First-principles data

compound & symmetry & case & method & remark & result \\
\hline
tetragonal Cu$_2$InAlSe$_4$ & I$\bar{4}$2m & - & HSE06 with spin–orbit coupling & - & undoped conductivity over relaxation time (a, 600 K) 6.2e-05 ×10¹⁸ per Ω m s; undoped conductivity over relaxation time (a, 900 K) 0.0050 ×10¹⁸ per Ω m s; undoped conductivity over relaxation time (c, 600 K) 5.4e-05 ×10¹⁸ per Ω m s; undoped conductivity over relaxation time (c, 900 K) 0.0043 ×10¹⁸ per Ω m s \\
rhombohedral Cu$_2$Sb$_3$ & R$\bar{3}$c & (10$\bar{1}$1) surface plane, 8.4 Å thin film & PBEsol & - & work function 4.53 eV \\
monoclinic FeAsTe & P2$_1$ & - & r2SCAN with spin–orbit coupling & - & valence spin splitting 86 meV; conduction spin splitting 5 meV \\
tetragonal Cs$_2$ZnF$_5$ & P4/mmm & - & MACE-MPA-0 (machine-learned potential) & - & lowest optical phonon at the zone centre (negative if imaginary) -57.98 cm⁻¹ \\
MnPS3 & P-31m & at 300 K & r2SCAN+rVV10 & - & lattice thermal conductivity within one 100 nm grain (a) 4.2 W/(m K); lattice thermal conductivity within one 100 nm grain (b) 4.2 W/(m K); lattice thermal conductivity within one 100 nm grain (c) 0.87 W/(m K) \\
tetragonal SiTe$_2$ & I$\bar{4}$2d & (1 0 1) surface plane, outermost layer half a layer of Te, subsurface Te and Si & r2SCAN+rVV10 & - & filled surface states above valence top 0.15 eV; empty surface states below conduction bottom 0.20 eV; tensile surface stress averaged over directions 0.1 N/m \\
tetragonal HfPt$_6$Ga & P4/mmm & - & r²SCAN & - & elastic constant (C11) 328 GPa; elastic constant (C12) 197 GPa; elastic constant (C13) 199 GPa; elastic constant (C33) 327 GPa; elastic constant (C44) 104 GPa; elastic constant (C66) 110 GPa \\
tetragonal Ca$_4$BiSbS & I4mm & - & r2SCAN+rVV10 shifted to the HSE06 gap & - & calculated onset above band gap 0.36 eV; onset of direct absorption at 10 per μm 2.01 eV; direct absorption at 589 nm 13 per μm; efficiency of an ideal solar cell 0.5 μm thick by direct absorption 21.4 % \\
Ba12FeSi3S20 & Pm & - & r2SCAN+rVV10 & - & hole mass (at 11° from a) 3.1 m_e; hole mass (at 11° from the normal to the ab plane) 13 m_e \\
beta-pyrochlore RbOs$_2$O$_6$ & - & - & r²SCAN & - & states at Fermi level with spin-orbit coupling 0.33 per eV per atom; cohesive energy with spin-orbit coupling 5.06 eV/atom \\
monoclinic Sr$_2$AgBi$_2$ & C2/m & - & r2SCAN+rVV10 & - & unscreened plasma energy of free electrons 1.68 eV; least unscreened plasma energy over polarisations 0.95 eV; lowest plasmon 10.70 eV; sunlight absorbed by an opaque piece 56 %; daylight through a 10 nm film 38 %; width of hyperbolic range 0.00 eV \\
monoclinic Sc$_5$TiAs$_6$ & C2/m & - & r²SCAN & - & elastic constant (C11) 178 GPa; elastic constant (C12) 49.8 GPa; elastic constant (C13) 62.8 GPa; elastic constant (C22) 179 GPa; elastic constant (C23) 63.2 GPa; elastic constant (C33) 165 GPa \\
cubic Pt$_7$Ni & Fm$\bar{3}$m & AFM, alternating (001) planes & PBEsol & - & density of states within about 0.4 eV of the Fermi level 1.557 states/eV per atom; largest spin moment on one atom 0.612 μB; energy relative to the ferromagnetic start 29.73 meV per Ni atom \\
Ti6Sn2O & I4/mmm & - & r²SCAN & - & field gradient Vzz (Sn) 1.10 ×10²¹ V/m²; field gradient's asymmetry (Sn) 0.00; field gradient Vzz (O) 0.45 ×10²¹ V/m²; field gradient's asymmetry (O) 0.00; quadrupole coupling size (O) 0.281 MHz; highest NQR line (O) 0.084 MHz \\
orthorhombic Zr$_2$Ag$_3$Au$_2$ & Cmmm & - & r²SCAN & - & states at the Fermi level per eV per atom of its element (Zr 4d) 1.34; states at the Fermi level per eV per atom of its element (Ag 4d) 0.070; states at the Fermi level per eV per atom of its element (Au 5d) 0.089 \\
beta-Li$_2$Te$_2$O$_5$ & - & - & r2SCAN with spin–orbit coupling & - & valence spin splitting 0.00 meV; valence spin splitting coefficient α 0.00 eV Å; conduction spin splitting 0.00 meV; conduction spin splitting coefficient α 0.00 eV Å \\
tetragonal Ca$_2$TiGeO$_6$ & P4/mmm & - & HSE06 & - & calculated least direct gap 4.35 eV; calculated band gap with spin-orbit coupling 4.22 eV \\
wurtzite BeSe & - & Be-site Cu, at the defect's most favorable μ limit & r2SCAN with HSE06 band edges & further charges may be stable & formation energy with Fermi level at valence band top (charge 0) 0.41 eV; formation energy with Fermi level at valence band top (charge -1) 1.76 eV \\
CaPbTi2O6 & Amm2 & - & r2SCAN with spin–orbit coupling & - & valence spin splitting 13 meV; conduction spin splitting 0.00 meV \\
monoclinic Se$_2$Br & C2/m & - & r²SCAN & - & r2SCAN gap without the coupling 0.76 eV \\
Mg2CdZnSe4 & I-42m & electrons & r2SCAN with spin–orbit coupling & - & Seebeck coefficient at 300 K (doping 1e+18 per cm³) -270 μV/K; Seebeck coefficient at 300 K (doping 1e+19 per cm³) -105 μV/K; Seebeck coefficient at 300 K (doping 1e+20 per cm³) -28 μV/K \\
tetragonal MoFePt$_2$ & P4/mmm & - & LDA & - & bulk modulus 279 GPa \\
monoclinic AuPuBr$_6$ & C2/m & - & HSE06 & - & calculated band gap 1.03 eV \\
rhombohedral Na$_2$HfTeO$_6$ & R$\bar{3}$ & - & r²SCAN & - & mean electron effective mass 0.52 electron masses \\
tetragonal Cs$_3$H$_2$F & I4/mmm & - & PET-MAD-S 1.6 (machine-learned potential) & - & elastic constant C44 5.06 GPa; Poisson's ratio (Hill average) 0.221; longitudinal speed of sound in a polycrystal 2.476 km/s; transverse speed of sound in a polycrystal 1.482 km/s; elastic Debye temperature 157.0 K \\
amorphous La–O (40 at.% La and 60 at.% O) & - & La-site Ba, site-averaged & HSE06 & this method failed its lab check; a learned potential made the glass & transition level above valence band (0/-1) 0.74 eV; transition level below conduction band (0/-1) 4.02 eV \\
monoclinic Ba$_8$Rh$_2$Ag & C2/m & - & r²SCAN & - & formation energy -0.13 eV per atom \\
orthorhombic ZrSbSe & Immm & - & MS-PBEl & - & formation energy -0.95 eV per atom \\
Pt3Cd & Pm-3m & - & PET-MAD-S 1.6 (machine-learned potential) & - & formation energy -0.24 eV per atom \\
Gd2CuO4 & I4/mmm & - & r²SCAN & - & hydrostatic bulk modulus 153 GPa \\
Hg2Al3GaSe4Te4 & C2 & - & GAM & - & hole mass (harmonic mean over directions) 0.304 m_e \\
hexagonal PbTe & P6$_3$/mmc & electrons as charge carriers & r2SCAN with spin–orbit coupling & The undoped crystal's own electrons and holes change the coefficient by 10 μV/K or more up to 10¹⁹ per cm³ at 300 K, up to 10²⁰ at 600 K and up to 10²⁰ at 900 K, and the second set's often at heavier doping and lower temperature too. Those values, of which some even have their sign reversed, hang on the overlap, and on giving electrons and holes the same relaxation time. r2SCAN can close a real gap. HSE06 gives these bands no gap & highest power factor over relaxation time (600 K) 18 ×10¹⁰ W/(m K² s); highest power factor over relaxation time (900 K) 40 ×10¹⁰ W/(m K² s) \\